Simulation summary

Calculations on YTa3Al8 (R3m, No. 160) with r2SCAN yield a unit cell volume (hexagonal axes) of 598.7 Å³ and a number of formula units Z of 3.